Hf<sub>2</sub>Y<sub>2</sub>O<sub>5</sub>Se<sub>2</sub> (I4/mmm, tetragonal) by DFT (r2SCAN) → strongest infrared line 588 cm-1, strongest infrared line's intensity 3416 km/mol, total infrared intensity 11809 km/mol, highest polar longitudinal frequency 956 cm-1
cubic MoMnCo<sub>21</sub>B<sub>6</sub> (F-43m) by DFT (r2SCAN) → net moment 1.04 μB per atom
Ti<sub>8</sub>CN<sub>7</sub> (Fm-3m, cubic), neutral C vacancy, in the carbon-rich limit by DFT (r2SCAN) → unrelaxed formation energy 1.80 eV, change of net moment 0.0 μB
tetragonal Ni<sub>2</sub>B (211)/orthorhombic SrCaGe (001) by r2SCAN+rVV10 (remark: this method failed a lab check: work of separation) → work of separation 2.27 J/m²
ScTi2Fe3 (P4/mmm), (110) surface, 12.5 Å film by DFT (r2SCAN) (remark: doubtful) → mean distance to the nearest neighbour 2.534 Å, distance between the film's outermost nuclei 11.69 Å, shortest distance between two atoms 2.455 Å
Sr3MgPd8 (R3m) by DFT (r2SCAN) → nearest neighbours (Pd–Pd) 2.69 Å, nearest neighbours (Mg–Pd) 3.07 Å, nearest neighbours (Sr–Pd) 3.11 Å
PuCe<sub>2</sub>Br<sub>8</sub> (C2/m, monoclinic) by r2SCAN+rVV10 → energy above hull 15 meV/atom, cohesive energy 4.28 eV/atom, density 5.43 g/cm³, formation energy with spin-orbit coupling -2.048 eV/atom
AuBa<sub>2</sub>As<sub>2</sub> (C2/m, monoclinic) by r2SCAN+rVV10 → shear modulus 27.9 GPa, Young's modulus 70.7 GPa, Poisson ratio 0.27, density 7.02 g/cm³, hydrostatic bulk modulus 49.8 GPa, universal anisotropy index 0.36
ZnBeGe<sub>2</sub>As<sub>4</sub>(100) surface (I-4, tetragonal), 13.8-Å-thick slab by r2SCAN+D3(BJ)-ATM → surface energy 1.20 J/m²
CrNb<sub>4</sub>ZrC<sub>6</sub> (P2/m, monoclinic), neutral Nb vacancy (site 2 of 2), pure-element reservoirs, 24-atom supercell by DFT (r2SCAN) (remark: not the ground state) → defect formation energy 6.12 eV
CrV<sub>3</sub>Ta<sub>2</sub> (R-3m, rhombohedral) by MACE-MPA-0 (machine-learned potential) → lowest optical phonon at the zone centre (negative if imaginary) 137.7 cm⁻¹
zincblende gallium monophosphide, S–N complex (S<sub>P</sub>–N<sub>P</sub>) by hybrid DFT (HSE06) → binding energy (positive if they attract) (Fermi level at the valence band's top) 0.02 eV, binding energy (positive if they attract) (Fermi level at mid-gap) 0.02 eV, binding energy (positive if they attract) (between neutral defects) 0.29 eV
TbNaSe<sub>2</sub> (R-3m, rhombohedral), calculated at 300 K by r2SCAN+rVV10 → median speed (heat carriers along the best direction) 1.4 km/s, median lifetime (heat carriers along the best direction) 12 ps
HfTiTa3Nb3 (R-3m) by DFT (r2SCAN) (remark: the magnetic order is undecided) → net moment 0.09 μB per atom
SnGe<sub>2</sub>Te<sub>3</sub> (Cm, monoclinic) by HSE12 → computed band gap 0.58 eV
Ga<sub>2</sub>Mn<sub>2</sub>S<sub>5</sub> (P-3m1, trigonal) by r2SCAN+rVV10 → nearest neighbours (Ga–S) 2.19 Å, nearest neighbours (Mn–S) 2.51 Å
GaAg<sub>2</sub>Ca<sub>8</sub> (Cm, monoclinic) by DFT (r2SCAN) → states at the Fermi level per eV per atom of its element (Ca 3d) 0.44, states at the Fermi level per eV per atom of its element (Ag 4d) 0.018, states at the Fermi level per eV per atom of its element (Ga 4s) 0.020, states at the Fermi level per eV per atom of its element (Ga 4p) 0.68
AlZnFe<sub>2</sub> (I4/mmm, tetragonal), ferromagnetic by DFT (PBEsol) → density of states within about 0.4 eV of the Fermi level 0.682 states/eV per atom, spin polarisation near the Fermi level -53.99 %, elastic constant C11 168.8 GPa, elastic constant C12 174.9 GPa, elastic constant C13 117.7 GPa, elastic constant C33 212.9 GPa
Zr3SnO8 (I-42m) by DFT (r2SCAN) → density 6.32 g/cm³
C4H4N8O2 (P21/c) by r2SCAN+rVV10 → energy of formation -0.05 eV per atom
LaAg2In3 (C2/m) by DFT (r2SCAN) → states at the Fermi level 0.40 per eV per atom
Tl<sub>2</sub>IrLiH<sub>6</sub> (P-3m1, trigonal) by DFT (r2SCAN) → field gradient Vzz (Li) -0.32 ×10²¹ V/m², field gradient's asymmetry (Li) 0.00, quadrupole coupling size (Li) 0.307 MHz, highest NQR line (Li) 0.154 MHz, field gradient Vzz (Tl) 9.66 ×10²¹ V/m², field gradient's asymmetry (Tl) 0.00
C<sub>16</sub>H<sub>10</sub>Br<sub>12</sub> (P-1, triclinic) by hybrid DFT (HSE06) → computed least direct gap 3.34 eV, computed band gap with spin-orbit coupling 3.33 eV
As<sub>2</sub>Se<sub>2</sub>S (C2/m, monoclinic) by r2SCAN with spin–orbit coupling (remark: The undoped crystal's own electrons and holes change the coefficient by 10 μV/K or more up to 10¹⁹ per cm³ at 900 K, and the second set's often at heavier doping and lower temperature too. Those values hang on the gap, and on giving electrons and holes the same relaxation time. r2SCAN usually makes a gap too narrow. HSE06 gives these bands a gap of 1.18 eV) → undoped Seebeck coefficient (best conducting, 600 K) -588 μV/K, undoped Seebeck coefficient (best conducting, 900 K) -410 μV/K, undoped Seebeck coefficient (second, 600 K) -252 μV/K, undoped Seebeck coefficient (second, 900 K) -184 μV/K, undoped Seebeck coefficient (third, 600 K) 149 μV/K, undoped Seebeck coefficient (third, 900 K) 123 μV/K
C16H12F16I2N2 (P-1) by r2SCAN+rVV10 → quadrupole coupling size (I) 2089 MHz, highest NQR line (I) 627 MHz
LaMg2N2 (P-3m1) by DFT (r2SCAN) → plasma frequency 4.04 eV, rms Fermi velocity 5.92 ×10⁵ m/s, resistivity times mean free path 18.1 ×10⁻¹⁶ Ω m², lowest plasma frequency 0.45 eV, highest plasma frequency 4.94 eV, resistivity times mean free path along best axis 12.1 ×10⁻¹⁶ Ω m²
yttrium oxide bromide (YOBr) (P4/nmm, tetragonal) by r2SCAN+rVV10 → bulk over shear modulus 1.37, longitudinal sound speed 3.98 km/s, transverse sound speed 2.42 km/s, mean sound speed 2.68 km/s, Debye temperature 293 K, minimum lattice thermal conductivity 0.66 W/(m K)
In<sub>4</sub>PtSr(112) surface (Cmcm, orthorhombic), top layer In, then Pt by DFT (r2SCAN) → work function 3.77 eV
Ti<sub>2</sub>N<sub>2</sub>S(0001) surface (P6<sub>3</sub>/mmc, hexagonal), top layer a half-occupied layer of S, then Ti by DFT (r2SCAN) → outer atoms move out from slab middle (S) -0.16 Å
TlSrVO4 (P212121) by DFT (r2SCAN) → bulk over shear modulus 2.02, longitudinal sound speed 4.20 km/s, transverse sound speed 2.29 km/s, mean sound speed 2.56 km/s, Debye temperature 303 K, minimum lattice thermal conductivity 0.77 W/(m K)
bismite-type Bi<sub>2</sub>O<sub>3</sub> (−101) covered by Au (111) by r2SCAN+rVV10 (remark: this method failed a lab check: a work of adhesion's change between two substrates) → work of separation 0.69 J/m², work of adhesion (at most twice the metal's surface energy) 0.69 J/m², contact angle 116 degrees
Ag<sub>3</sub>Pd<sub>5</sub> (Fmmm, orthorhombic) by DFT (r2SCAN) → bulk modulus 151 GPa